First-principles data

| Compound | Space group | System | Theory | Remark | Result |
|---|---|---|---|---|---|
| M'-YTaO4 | - | Ta-on-Y antisite defect | HSE | - | double donor level (2+/+) above Ev 3.91 eV; double donor level (2+/+) below Ec 1.76 eV; donor level (+/0) above Ev 4.81 eV; donor level (+/0) below Ec 0.86 eV; acceptor level (0/-) above Ev 4.93 eV; acceptor level (0/-) below Ec 0.74 eV |
| ordered AgAlTe0.5Se1.5 | C2 | N replacing Se, site 2b, x/a = 0, y/b = 0.74, z/c = 0.5 | r2SCAN+rVV10 with HSE06 band edges | - | acceptor level (0/-) above Ev 0.09 eV; acceptor level (0/-) below Ec 2.10 eV |
| smirnite (Bi2O2(TeO3)) | - | Te-on-Bi antisite defect, direct coordinates 0.12 0.25 0, Wyckoff symbol 4c | HSE | further charges may be stable | donor level (+/0) above Ev 3.13 eV; donor level (+/0) below Ec 0.01 eV |
| Nb9VO25 | I-4 | Nb vacancy, site 8g at 0.12 0.68 0.99 | HSE | By its imaginary polar vibration the perfect crystal would distort at 0 K, and these numbers are for the undistorted form | transition level (2+/-) above Ev 1.46 eV; transition level (2+/-) below Ec 2.05 eV; transition level (-/5-) above Ev 2.18 eV; transition level (-/5-) below Ec 1.33 eV |
| TiSnO3 | P2_1/m | O-site vacancy, at (0.81, 0.25, 0.33) on a 2e lattice site | r2SCAN+rVV10 with HSE06 band edges | - | double acceptor level (-/2-) above Ev 2.83 eV; double acceptor level (-/2-) below Ec 0.26 eV |
| Sm2O2(CN2) | P-3m1 | N-site vacancy | DD-RSH-CAM | further charges may be stable; 4f levels left out | donor level (+/0) above Ev 4.98 eV; donor level (+/0) below Ec 1.12 eV; acceptor level (0/-) above Ev 5.46 eV; acceptor level (0/-) below Ec 0.64 eV; double acceptor level (-/2-) above Ev 5.56 eV; double acceptor level (-/2-) below Ec 0.54 eV |
| CdGa4As4S | R3m | O on As's site, site 3a at 0 0 0.05 | r2SCAN with HSE06 band edges | further charges may be stable | transition level (+/-) above Ev 0.79 eV; transition level (+/-) below Ec 0.45 eV |
| amorphous Si–N (42.9 at.% Si and 57.1 at.% N) | - | Eu replacing Si, average over sites | HSE | this method failed its lab check in oxides; a learned potential made the glass | acceptor level (0/-) above Ev 0.79 eV; acceptor level (0/-) below Ec 3.42 eV; double acceptor level (-/2-) above Ev 2.98 eV; double acceptor level (-/2-) below Ec 1.23 eV |
| BaMg(CO3)2 | R-3 | Li replacing Mg | DD-RSH-CAM | further charges may be stable | acceptor level (0/-) above Ev 2.06 eV; acceptor level (0/-) below Ec 6.97 eV |
| ordered AgInTe1.5S0.5 | C2 | F replacing S | r2SCAN+rVV10 with HSE06 band edges | - | transition level (+/-) above Ev 0.81 eV; transition level (+/-) below Ec 0.25 eV |
| zinc-blende GaAs | F-43m | Sn on Ga's site next to a vacancy of As | r²SCAN | Sn_Ga–v_As(-1) can rearrange into a lower defect; Sn_Ga–v_As can rearrange into a lower defect | acceptor level (0/-) above Ev 0.56 eV |
| Cu2CdGeTe2Se2 | C2 | vanadium replacing Cu | r2SCAN+rVV10 with HSE06 band edges | further charges may be stable | double donor level (2+/+) above Ev 0.21 eV; double donor level (2+/+) below Ec 0.58 eV |
| rhombohedral B4C | R-3m | N on C's site, site 6c at 0 0 0.11 | HSE | - | donor level (+/0) above Ev 1.49 eV; donor level (+/0) below Ec 1.04 eV |
| Bi2MgO5 | Pbca | O-site vacancy, direct coordinates 0.03 0.68 0.69, Wyckoff symbol 8c | r2SCAN with HSE06 band edges | further charges may be stable | double donor level (2+/+) above Ev 0.93 eV; double donor level (2+/+) below Ec 0.73 eV; donor level (+/0) above Ev 1.01 eV; donor level (+/0) below Ec 0.65 eV |
| CaF2 | Fm-3m | vacancy of Ca next to a vacancy of Ca | r²SCAN | v_Ca–v_Ca(-3) may not be converged; v_Ca–v_Ca(-4) may not be converged | transition level (3-/4-) above Ev 2.69 eV |
| Ag3Cu3P2S8 | P1 | Ag-site vacancy, at (0, 0, 0), Wyckoff 1a | HSE | - | acceptor level (0/-) above Ev 0.13 eV; acceptor level (0/-) below Ec 2.20 eV |
| trigonal Cs3Bi2Br9 | - | Se replacing Br, at (0.5, 0, 0) on a 3e lattice site | HSE | further charges may be stable | transition level (+/-) above Ev 1.01 eV; transition level (+/-) below Ec 2.13 eV |
| thoreaulite (SnTa2O6) | - | O-site vacancy, Wyck. 8f, x/a = 0.07, y/b = 0.08, z/c = 0.59 | HSE | further charges may be stable | double donor level (2+/+) above Ev 1.88 eV; double donor level (2+/+) below Ec 1.15 eV; donor level (+/0) above Ev 1.90 eV; donor level (+/0) below Ec 1.13 eV |
| BeCN2 | I-42d | Al replacing Be | HSE | - | transition level (+/-) above Ev 3.65 eV; transition level (+/-) below Ec 2.16 eV; transition level (-/3-) above Ev 4.97 eV; transition level (-/3-) below Ec 0.83 eV |
| La3ONS2 | C2/m | La-site vacancy, Wyck. 4i, x/a = 0.2, y/b = 0, z/c = 0.67 | DD-RSH-CAM | - | triple donor level (3+/2+) above Ev 0.81 eV; triple donor level (3+/2+) below Ec 2.60 eV; double donor level (2+/+) above Ev 1.26 eV; double donor level (2+/+) below Ec 2.15 eV; donor level (+/0) above Ev 1.46 eV; donor level (+/0) below Ec 1.96 eV |
| CaB4S7 | Pmn2_1 | Li replacing Ca | r2SCAN with HSE06 band edges | further charges may be stable | acceptor level (0/-) above Ev 0.59 eV; acceptor level (0/-) below Ec 3.19 eV |
| diopside (CaMgSi2O6) | C2/c | F replacing O, Wyck. 8f, x/a = 0.14, y/b = 0.25, z/c = 0.68 | HSE | - | transition level (+/-) above Ev 5.67 eV; transition level (+/-) below Ec 1.34 eV |
| Cs3Tb2DyS6 | C2/m | interstitial H | r2SCAN+rVV10 with HSE06 band edges | 4f levels left out | transition level (+/-) above Ev 2.01 eV; transition level (+/-) below Ec 0.98 eV |
| Cs5BiMo4O16 | C2/c | Bi-on-Cs antisite defect, at (0, 0.06, 0.25) on a 4e lattice site | r2SCAN with HSE06 band edges | further charges may be stable | double donor level (2+/+) above Ev 3.37 eV; double donor level (2+/+) below Ec 1.50 eV; donor level (+/0) above Ev 3.72 eV; donor level (+/0) below Ec 1.15 eV |
| BaB2Se4 | Cccm | B-site vacancy | HSE | - | double acceptor level (-/2-) above Ev 1.84 eV; double acceptor level (-/2-) below Ec 0.70 eV; triple acceptor level (2-/3-) above Ev 2.10 eV; triple acceptor level (2-/3-) below Ec 0.44 eV |
| Y3InO6 | R-3 | interstitial In | r2SCAN with HSE06 band edges | - | triple acceptor level (2-/3-) above Ev 4.69 eV; triple acceptor level (2-/3-) below Ec 0.51 eV |
| BaIn2O4 | P2_1/m | In-site vacancy, at (0.84, 0.25, 0.89) on a 2e lattice site | HSE | - | triple donor level (3+/2+) above Ev 0.50 eV; triple donor level (3+/2+) below Ec 3.21 eV |
| BaSiO3 | R-3m | K on Ba's site, site 6c at 0 0 0.21 | DD-RSH-CAM | further charges may be stable | acceptor level (0/-) above Ev 1.55 eV; acceptor level (0/-) below Ec 5.33 eV |
| Y2Se3 | Fddd | As replacing Se, 32h site at (0.12, 0.37, 0.21) | DD-RSH-CAM | - | transition level (3+/+) above Ev 0.53 eV; transition level (3+/+) below Ec 1.90 eV; donor level (+/0) above Ev 0.86 eV; donor level (+/0) below Ec 1.56 eV; acceptor level (0/-) above Ev 1.16 eV; acceptor level (0/-) below Ec 1.27 eV |
| CaGeO3 | P-1 | interstitial H | r2SCAN with HSE06 band edges | - | transition level (+/-) above Ev 4.09 eV; transition level (+/-) below Ec 1.13 eV |
| amorphous O0.6667Hf0.1667Si0.1667 | - | Ti replacing Hf, average over sites | r²SCAN | the same calculation in HSE06 failed its lab check; a learned potential made the glass | donor level (+/0) above Ev -0.07 eV; acceptor level (0/-) above Ev 3.31 eV; double acceptor level (-/2-) above Ev 4.66 eV |
| amorphous O0.6Ga0.4 | - | F replacing O, average over sites | r²SCAN | the same calculation in HSE06 failed its lab check; a learned potential made the glass | transition level (+/-) above Ev 3.12 eV |